{"compound": "Cs2P2Se6", "space_group": "Immm, orthorhombic", "method": "r2SCAN+rVV10", "vibrational entropy (50 K) [J/(mol K)]": 94, "vibrational entropy (100 K) [J/(mol K)]": 196, "vibrational entropy (200 K) [J/(mol K)]": 331, "vibrational entropy (298 K) [J/(mol K)]": 420, "vibrational entropy (600 K) [J/(mol K)]": 587, "vibrational entropy (1000 K) [J/(mol K)]": 713}
{"compound": "BaMg2V2O8", "space_group": "I4_1/acd, tetragonal", "method": "DFT (r2SCAN)", "vibrational entropy (50 K) [J/(mol K)]": 14, "vibrational entropy (100 K) [J/(mol K)]": 56, "vibrational entropy (200 K) [J/(mol K)]": 153, "vibrational entropy (298 K) [J/(mol K)]": 239, "vibrational entropy (600 K) [J/(mol K)]": 429, "vibrational entropy (1000 K) [J/(mol K)]": 584}
{"compound": "Cs2NaVF6", "space_group": "C2/m, monoclinic", "method": "r2SCAN+U", "vibrational entropy (50 K) [J/(mol K)]": 41, "vibrational entropy (100 K) [J/(mol K)]": 112, "vibrational entropy (200 K) [J/(mol K)]": 228, "vibrational entropy (298 K) [J/(mol K)]": 313, "vibrational entropy (600 K) [J/(mol K)]": 476, "vibrational entropy (1000 K) [J/(mol K)]": 601}
{"compound": "NaNdO2", "space_group": "I4_1/amd, tetragonal", "method": "DFT (r2SCAN)", "vibrational entropy (50 K) [J/(mol K)]": 8.4, "vibrational entropy (100 K) [J/(mol K)]": 28.0, "vibrational entropy (200 K) [J/(mol K)]": 69.2, "vibrational entropy (298 K) [J/(mol K)]": 101.2, "vibrational entropy (600 K) [J/(mol K)]": 165.6, "vibrational entropy (1000 K) [J/(mol K)]": 215.6}
{"compound": "In3CrO6", "space_group": "R-3", "method": "r2SCAN+U", "vibrational entropy (50 K) [J/(mol K)]": 10, "vibrational entropy (100 K) [J/(mol K)]": 42, "vibrational entropy (200 K) [J/(mol K)]": 119, "vibrational entropy (298 K) [J/(mol K)]": 188, "vibrational entropy (600 K) [J/(mol K)]": 339, "vibrational entropy (1000 K) [J/(mol K)]": 461}
{"compound": "Sr2BiScO6", "space_group": "P2_1/c, monoclinic", "method": "DFT (r2SCAN)", "vibrational entropy (50 K) [J/(mol K)]": 17, "vibrational entropy (100 K) [J/(mol K)]": 63, "vibrational entropy (200 K) [J/(mol K)]": 157, "vibrational entropy (298 K) [J/(mol K)]": 233, "vibrational entropy (600 K) [J/(mol K)]": 389, "vibrational entropy (1000 K) [J/(mol K)]": 512}
{"compound": "Sr2SiTe2S2", "space_group": "P21/m", "method": "r2SCAN+rVV10", "vibrational entropy (50 K) [J/(mol K)]": 43.4, "vibrational entropy (100 K) [J/(mol K)]": 107.8, "vibrational entropy (200 K) [J/(mol K)]": 200.2, "vibrational entropy (298 K) [J/(mol K)]": 261.8, "vibrational entropy (600 K) [J/(mol K)]": 378.7, "vibrational entropy (1000 K) [J/(mol K)]": 466.2}
{"compound": "Cs2Th(NO3)6", "space_group": "P2_1/c, monoclinic", "method": "DFT (r2SCAN)", "vibrational entropy (50 K) [J/(mol K)]": 111, "vibrational entropy (100 K) [J/(mol K)]": 256, "vibrational entropy (200 K) [J/(mol K)]": 475, "vibrational entropy (298 K) [J/(mol K)]": 632, "vibrational entropy (600 K) [J/(mol K)]": 977, "vibrational entropy (1000 K) [J/(mol K)]": 1277}
{"compound": "Sc2CO", "space_group": "R-3m, rhombohedral", "method": "DFT (r2SCAN)", "vibrational entropy (50 K) [J/(mol K)]": 1.2, "vibrational entropy (100 K) [J/(mol K)]": 9.6, "vibrational entropy (200 K) [J/(mol K)]": 39.2, "vibrational entropy (298 K) [J/(mol K)]": 66.8, "vibrational entropy (600 K) [J/(mol K)]": 127.6, "vibrational entropy (1000 K) [J/(mol K)]": 176.4}
{"compound": "ZnS2O6F2", "space_group": "P-3, trigonal", "method": "r2SCAN+rVV10", "vibrational entropy (50 K) [J/(mol K)]": 21, "vibrational entropy (100 K) [J/(mol K)]": 66, "vibrational entropy (200 K) [J/(mol K)]": 146, "vibrational entropy (298 K) [J/(mol K)]": 211, "vibrational entropy (600 K) [J/(mol K)]": 358, "vibrational entropy (1000 K) [J/(mol K)]": 484}
{"compound": "tavorite-type iron fluorosulfate (Fe(SO4)F)", "space_group": "C2/c, monoclinic", "method": "r2SCAN+U", "vibrational entropy (50 K) [J/(mol K)]": 7.7, "vibrational entropy (100 K) [J/(mol K)]": 30.8, "vibrational entropy (200 K) [J/(mol K)]": 79.8, "vibrational entropy (298 K) [J/(mol K)]": 121.8, "vibrational entropy (600 K) [J/(mol K)]": 217.0, "vibrational entropy (1000 K) [J/(mol K)]": 298.2}
{"compound": "BaBiPtO6", "space_group": "P312, trigonal", "method": "DFT (r2SCAN)", "vibrational entropy (50 K) [J/(mol K)]": 30.6, "vibrational entropy (100 K) [J/(mol K)]": 77.4, "vibrational entropy (200 K) [J/(mol K)]": 159.3, "vibrational entropy (298 K) [J/(mol K)]": 225.9, "vibrational entropy (600 K) [J/(mol K)]": 364.5, "vibrational entropy (1000 K) [J/(mol K)]": 474.3}
{"compound": "Sr6Ge5N2", "space_group": "Pmmn, orthorhombic", "method": "DFT (r2SCAN)", "vibrational entropy (50 K) [J/(mol K)]": 53, "vibrational entropy (100 K) [J/(mol K)]": 169, "vibrational entropy (200 K) [J/(mol K)]": 344, "vibrational entropy (298 K) [J/(mol K)]": 462, "vibrational entropy (600 K) [J/(mol K)]": 680, "vibrational entropy (1000 K) [J/(mol K)]": 842}
{"compound": "lanthanum yttrium sulfide (LaYS3)", "space_group": "Pnma, orthorhombic", "method": "r2SCAN+rVV10", "vibrational entropy (50 K) [J/(mol K)]": 19.5, "vibrational entropy (100 K) [J/(mol K)]": 57.0, "vibrational entropy (200 K) [J/(mol K)]": 120.5, "vibrational entropy (298 K) [J/(mol K)]": 165.0, "vibrational entropy (600 K) [J/(mol K)]": 248.5, "vibrational entropy (1000 K) [J/(mol K)]": 311.5}
{"compound": "WOI3", "space_group": "P42/mnm", "method": "r2SCAN+U+rVV10", "vibrational entropy (50 K) [J/(mol K)]": 37.5, "vibrational entropy (100 K) [J/(mol K)]": 86.0, "vibrational entropy (200 K) [J/(mol K)]": 153.0, "vibrational entropy (298 K) [J/(mol K)]": 197.0, "vibrational entropy (600 K) [J/(mol K)]": 280.0, "vibrational entropy (1000 K) [J/(mol K)]": 343.0}
{"compound": "VFe4AlSi2", "space_group": "R-3m, rhombohedral", "method": "DFT (r2SCAN)", "vibrational entropy (50 K) [J/(mol K)]": 2.4, "vibrational entropy (100 K) [J/(mol K)]": 20.0, "vibrational entropy (200 K) [J/(mol K)]": 85.6, "vibrational entropy (298 K) [J/(mol K)]": 145.6, "vibrational entropy (600 K) [J/(mol K)]": 272.0, "vibrational entropy (1000 K) [J/(mol K)]": 370.4}
{"compound": "Sc2TeSe2", "space_group": "Immm, orthorhombic", "method": "r2SCAN+rVV10", "vibrational entropy (50 K) [J/(mol K)]": 24.0, "vibrational entropy (100 K) [J/(mol K)]": 67.5, "vibrational entropy (200 K) [J/(mol K)]": 136.5, "vibrational entropy (298 K) [J/(mol K)]": 182.0, "vibrational entropy (600 K) [J/(mol K)]": 267.0, "vibrational entropy (1000 K) [J/(mol K)]": 330.0}
{"compound": "6H-Ba3CoSb2O9", "method": "r2SCAN+U", "vibrational entropy (50 K) [J/(mol K)]": 36, "vibrational entropy (100 K) [J/(mol K)]": 116, "vibrational entropy (200 K) [J/(mol K)]": 261, "vibrational entropy (298 K) [J/(mol K)]": 374, "vibrational entropy (600 K) [J/(mol K)]": 606, "vibrational entropy (1000 K) [J/(mol K)]": 790}
{"compound": "Ba2GaMoO6", "space_group": "I4/mmm", "method": "r2SCAN+U", "vibrational entropy (50 K) [J/(mol K)]": 13, "vibrational entropy (100 K) [J/(mol K)]": 56, "vibrational entropy (200 K) [J/(mol K)]": 148, "vibrational entropy (298 K) [J/(mol K)]": 223, "vibrational entropy (600 K) [J/(mol K)]": 379, "vibrational entropy (1000 K) [J/(mol K)]": 502}
{"compound": "BaGd2Se4", "space_group": "Pnma", "method": "r2SCAN+rVV10", "vibrational entropy (50 K) [J/(mol K)]": 42.7, "vibrational entropy (100 K) [J/(mol K)]": 118.3, "vibrational entropy (200 K) [J/(mol K)]": 224.0, "vibrational entropy (298 K) [J/(mol K)]": 290.5, "vibrational entropy (600 K) [J/(mol K)]": 410.9, "vibrational entropy (1000 K) [J/(mol K)]": 499.8}
{"compound": "Rb3ZnH5", "space_group": "I4/mcm, tetragonal", "method": "DFT (r2SCAN)", "vibrational entropy (50 K) [J/(mol K)]": 50.4, "vibrational entropy (100 K) [J/(mol K)]": 108.0, "vibrational entropy (200 K) [J/(mol K)]": 184.5, "vibrational entropy (298 K) [J/(mol K)]": 240.3, "vibrational entropy (600 K) [J/(mol K)]": 360.0, "vibrational entropy (1000 K) [J/(mol K)]": 461.7}
{"compound": "strontium azide (Sr(N3)2)", "space_group": "Fddd, orthorhombic", "method": "DFT (r2SCAN)", "vibrational entropy (50 K) [J/(mol K)]": 13.3, "vibrational entropy (100 K) [J/(mol K)]": 47.6, "vibrational entropy (200 K) [J/(mol K)]": 107.8, "vibrational entropy (298 K) [J/(mol K)]": 151.9, "vibrational entropy (600 K) [J/(mol K)]": 243.6, "vibrational entropy (1000 K) [J/(mol K)]": 320.6}
{"compound": "MnIn(BO3)2", "space_group": "P-1, triclinic", "method": "r2SCAN+U", "vibrational entropy (50 K) [J/(mol K)]": 6, "vibrational entropy (100 K) [J/(mol K)]": 28, "vibrational entropy (200 K) [J/(mol K)]": 87, "vibrational entropy (298 K) [J/(mol K)]": 142, "vibrational entropy (600 K) [J/(mol K)]": 272, "vibrational entropy (1000 K) [J/(mol K)]": 386}
{"compound": "Mg2CdZnS4", "space_group": "I-42m, tetragonal", "method": "DFT (r2SCAN)", "vibrational entropy (50 K) [J/(mol K)]": 25.6, "vibrational entropy (100 K) [J/(mol K)]": 73.6, "vibrational entropy (200 K) [J/(mol K)]": 164.0, "vibrational entropy (298 K) [J/(mol K)]": 231.2, "vibrational entropy (600 K) [J/(mol K)]": 362.4, "vibrational entropy (1000 K) [J/(mol K)]": 462.4}
{"compound": "BaRu2O8", "space_group": "C2/m", "method": "DFT (r2SCAN)", "vibrational entropy (50 K) [J/(mol K)]": 57, "vibrational entropy (100 K) [J/(mol K)]": 133, "vibrational entropy (200 K) [J/(mol K)]": 246, "vibrational entropy (298 K) [J/(mol K)]": 326, "vibrational entropy (600 K) [J/(mol K)]": 490, "vibrational entropy (1000 K) [J/(mol K)]": 623}
{"compound": "HgZnTe2", "space_group": "Pna2_1, orthorhombic", "method": "r2SCAN+rVV10", "vibrational entropy (50 K) [J/(mol K)]": 43.6, "vibrational entropy (100 K) [J/(mol K)]": 89.6, "vibrational entropy (200 K) [J/(mol K)]": 150.8, "vibrational entropy (298 K) [J/(mol K)]": 189.2, "vibrational entropy (600 K) [J/(mol K)]": 258.0, "vibrational entropy (1000 K) [J/(mol K)]": 308.4}
{"compound": "In2SbAs", "space_group": "I-42d, tetragonal", "method": "r2SCAN+rVV10", "vibrational entropy (50 K) [J/(mol K)]": 29.6, "vibrational entropy (100 K) [J/(mol K)]": 69.2, "vibrational entropy (200 K) [J/(mol K)]": 127.2, "vibrational entropy (298 K) [J/(mol K)]": 164.4, "vibrational entropy (600 K) [J/(mol K)]": 232.8, "vibrational entropy (1000 K) [J/(mol K)]": 283.2}
{"compound": "RbCeTe2", "space_group": "R-3m, rhombohedral", "method": "r2SCAN+rVV10", "vibrational entropy (50 K) [J/(mol K)]": 38.4, "vibrational entropy (100 K) [J/(mol K)]": 90.4, "vibrational entropy (200 K) [J/(mol K)]": 154.4, "vibrational entropy (298 K) [J/(mol K)]": 193.2, "vibrational entropy (600 K) [J/(mol K)]": 262.4, "vibrational entropy (1000 K) [J/(mol K)]": 313.2}
{"compound": "Sc3Ni2Si3", "space_group": "Cmcm", "method": "DFT (r2SCAN)", "vibrational entropy (50 K) [J/(mol K)]": 8.8, "vibrational entropy (100 K) [J/(mol K)]": 47.2, "vibrational entropy (200 K) [J/(mol K)]": 134.4, "vibrational entropy (298 K) [J/(mol K)]": 201.6, "vibrational entropy (600 K) [J/(mol K)]": 332.8, "vibrational entropy (1000 K) [J/(mol K)]": 432.8}
{"compound": "C10H14MnN8O2", "space_group": "P-1, triclinic", "method": "r2SCAN+rVV10", "vibrational entropy (50 K) [J/(mol K)]": 56, "vibrational entropy (100 K) [J/(mol K)]": 161, "vibrational entropy (200 K) [J/(mol K)]": 340, "vibrational entropy (298 K) [J/(mol K)]": 480, "vibrational entropy (600 K) [J/(mol K)]": 805, "vibrational entropy (1000 K) [J/(mol K)]": 1124}
{"compound": "MgHfN2", "space_group": "Pnma, orthorhombic", "method": "DFT (r2SCAN)", "vibrational entropy (50 K) [J/(mol K)]": 4.0, "vibrational entropy (100 K) [J/(mol K)]": 15.6, "vibrational entropy (200 K) [J/(mol K)]": 43.6, "vibrational entropy (298 K) [J/(mol K)]": 69.6, "vibrational entropy (600 K) [J/(mol K)]": 128.8, "vibrational entropy (1000 K) [J/(mol K)]": 177.2}
{"compound": "MnV2Se4", "space_group": "C2/m, monoclinic", "method": "DFT (r2SCAN)", "vibrational entropy (50 K) [J/(mol K)]": 18.9, "vibrational entropy (100 K) [J/(mol K)]": 72.8, "vibrational entropy (200 K) [J/(mol K)]": 165.2, "vibrational entropy (298 K) [J/(mol K)]": 228.9, "vibrational entropy (600 K) [J/(mol K)]": 347.2, "vibrational entropy (1000 K) [J/(mol K)]": 435.4}